{"formula": "AmSe₂Br₂", "sg": "C2/m", "xc": "r²SCAN+rVV10", "first-neighbor distance r(Se–Se) [Å]": 2.35, "closest Am–Br contact distance [Å]": 2.95}
{"formula": "SnPd₂P", "sg": "Pnma", "xc": "r2SCAN meta-GGA", "closest Pd–P contact distance [Å]": 2.37, "closest Pd–Sn contact distance [Å]": 2.65}
{"formula": "Ag₂Pd₉Zr", "sg": "P4/mmm", "xc": "r2SCAN meta-GGA", "closest Pd–Ag contact distance [Å]": 2.79, "first-neighbor distance r(Pd–Pd) [Å]": 2.79, "closest Zr–Pd contact distance [Å]": 2.79}
{"formula": "MgCu₂Br₄", "sg": "I4̄2m", "xc": "r²SCAN+rVV10", "closest Cu–Br contact distance [Å]": 2.44, "closest Mg–Br contact distance [Å]": 2.51}
{"formula": "Cu₂BaSiS₄", "sg": "I222", "xc": "r2SCAN meta-GGA", "closest Si–S contact distance [Å]": 2.14, "closest Cu–S contact distance [Å]": 2.19, "closest Ba–S contact distance [Å]": 3.27}
{"formula": "Zr(SO₄)₂·4H₂O", "sg": "Fddd", "xc": "r²SCAN+rVV10", "closest H–O contact distance [Å]": 0.98, "closest S–O contact distance [Å]": 1.47, "closest Zr–O contact distance [Å]": 2.18}
{"formula": "C₃₀H₁₈F₁₂N₆P₂RhS₆", "sg": "C2/m", "xc": "r²SCAN+rVV10", "closest C–H contact distance [Å]": 1.08, "closest C–N contact distance [Å]": 1.34, "closest P–F contact distance [Å]": 1.62, "closest C–S contact distance [Å]": 1.75, "closest Rh–N contact distance [Å]": 2.09}
{"formula": "SnBeCs₂Te₄", "sg": "Fddd", "xc": "r²SCAN+rVV10", "closest Be–Te contact distance [Å]": 2.52, "closest Sn–Te contact distance [Å]": 2.73, "closest Cs–Te contact distance [Å]": 3.90}
{"formula": "ZnCsF₄", "sg": "C2/c", "xc": "r2SCAN meta-GGA", "closest Zn–F contact distance [Å]": 1.84, "closest Cs–F contact distance [Å]": 3.03}
{"formula": "Ni2PtAl3", "sg": "P4/mmm", "xc": "r2SCAN meta-GGA", "closest Ni–Al contact distance [Å]": 2.48, "closest Pt–Al contact distance [Å]": 2.64}
{"formula": "Al₃NbZr₄", "sg": "C2/m", "xc": "r2SCAN meta-GGA", "first-neighbor distance r(Al–Al) [Å]": 2.62, "first-neighbor distance r(Zr–Zr) [Å]": 2.64, "closest Nb–Al contact distance [Å]": 2.81, "closest Zr–Al contact distance [Å]": 2.83}
{"formula": "Mn₅Ti₄Hf", "sg": "P4/mmm", "xc": "r2SCAN meta-GGA", "closest Ti–Mn contact distance [Å]": 2.61, "closest Hf–Mn contact distance [Å]": 2.89}
{"formula": "NiIBr₄", "sg": "C2/c", "xc": "r²SCAN+U+rVV10", "closest Ni–Br contact distance [Å]": 2.49, "closest I–Br contact distance [Å]": 2.65}
{"formula": "NaK₂H₂Cl", "sg": "P4/mmm", "xc": "r2SCAN meta-GGA", "closest Na–H contact distance [Å]": 2.16, "closest K–H contact distance [Å]": 2.77, "closest Na–Cl contact distance [Å]": 3.40}
{"formula": "C₄H₄Mo₂N₂O₆", "sg": "Pbca", "xc": "r²SCAN+rVV10", "closest C–H contact distance [Å]": 1.08, "closest C–N contact distance [Å]": 1.33, "closest Mo–O contact distance [Å]": 1.70}
{"formula": "PdRhMg₄La₂", "sg": "Amm2", "xc": "r2SCAN meta-GGA", "closest La–Rh contact distance [Å]": 2.68, "closest Mg–Rh contact distance [Å]": 2.75, "closest Mg–Pd contact distance [Å]": 2.82, "closest La–Pd contact distance [Å]": 2.91}